MgAu4Cd3 (Im-3m, cubic) / r²SCAN / cell volume: 297.8 Å³ / number of formula units Z: 2
NiPdGe2 (Pmn21, orthorhombic) / PBE / unit cell volume (Z = 2): 121.7 Å³
K2TiTaO6 (Fm-3m, cubic) / PBEsol / conventional cell volume (40 atoms): 493.5 Å³
IrPd (I41/amd) / PBEsol / unit-cell volume (8 atoms): 113.4 Å³
HgAs2 (P-3m1) / r²SCAN+D4 / unit cell volume (Z = 1): 82.11 Å³
Be2Pb2P3Sb (C2, monoclinic) / HISS+SOC / unit cell volume: 354.0 Å³ / number of formula units Z: 2 / volume per atom: 22.12 Å³
β-indium monoselenide / r²SCAN+rVV10 / volume of the conventional unit cell: 236.6 Å³ / number of formula units Z: 4
RuIr3 (Pm-3m, cubic) / PET-OMAD-S (machine-learned potential) / cell volume (4 atoms): 55.44 Å³
FeB-type hafnium monosilicide (Pnma, orthorhombic) / HSE06 / volume of the conventional unit cell (8 atoms): 135.9 Å³ / volume per atom: 16.99 Å³
CeAsO4 (I41/a) / MACE-MPA-0 (machine-learned potential) / cell volume V: 318.5 Å³ / number of formula units Z: 4
GaSiSn2Bi2 (Pm) / HSE06 / unit-cell volume: 154.1 Å³ / number of formula units Z: 1
TaV3C2 (Imma, orthorhombic) / r²SCAN+rVV10 / unit cell volume: 281.8 Å³ / number of formula units Z: 4
Ag5Ni3 (P2/m) / r²SCAN / unit-cell volume: 117.1 Å³ / number of atoms in the cell: 8
B22P3S4 (P-3m1, trigonal) / r²SCAN / cell volume (Z = 2): 604.9 Å³
BaPbZr2O6 (I4mm, tetragonal) / PBEsol / volume of the unit cell (Z = 2): 291.4 Å³
MnAl3 (P42/mnm, tetragonal) / r²SCAN / volume of the unit cell: 255.9 Å³ / number of formula units Z: 4
magnesium orthotellurate (Mg3TeO6) (R-3, rhombohedral) / CHGNet 0.3.0 (machine-learned potential) / conventional cell volume (hexagonal axes, Z = 6): 684.2 Å³ / volume per atom: 11.40 Å³
HfAgZnIn (P4mm, tetragonal) / LDA / cell volume: 69.49 Å³ / number of formula units Z: 1
C6H10BaNiO11 (Cc, monoclinic) / r²SCAN+U+rVV10 / unit-cell volume (Z = 4): 1175 Å³
Y2MgIn2 (P4/mbm, tetragonal) / r²SCAN / cell volume V: 268.8 Å³ / number of formula units Z: 2
Ti2Tl3 (Fdd2) / PBEsol / unit cell volume (Z = 8): 831.5 Å³
MgZn3 (P63/mmc) / r²SCAN+rVV10 / volume of the unit cell: 122.9 Å³ / number of formula units Z: 2
tin sesquioxide (Sn2O3) (Pmn21, orthorhombic) / r²SCAN+rVV10 / cell volume V (Z = 2): 149.8 Å³
Ag3AsSe4 (Pmn21, orthorhombic) / PET-MAD-S 1.6 (machine-learned potential) / cell volume (Z = 2): 402.8 Å³
zinc oxide (ZnO) (R3m, rhombohedral) / PBEsol / volume of the conventional unit cell (hexagonal axes): 213.4 Å³ / number of formula units Z: 9
molybdenum diphosphide (MoP2) (P6/mmm, hexagonal) / r²SCAN / unit cell volume: 41.48 Å³ / number of formula units Z: 1 / volume per atom: 13.83 Å³
Cr2O(PO4) (Pnma, orthorhombic) / r²SCAN+U / cell volume V: 349.8 Å³ / number of atoms in the cell: 32
Ag6PNbS8 (P-4m2, tetragonal) / HSE06 / cell volume V (Z = 1): 494.3 Å³
3R-ZIS / LDA / unit-cell volume (hexagonal axes): 463.6 Å³ / number of formula units Z: 3
MgV2O2(PO4)2 (C2/m, monoclinic) / r²SCAN+U / volume of the conventional unit cell: 350.7 Å³ / number of atoms in the cell: 30
CoCuAl5 (Cm) / EAM (force field) / conventional cell volume (14 atoms): 212.3 Å³
TaFe2Rh (P4/nmm, tetragonal) / r²SCAN / unit-cell volume (Z = 4): 218.4 Å³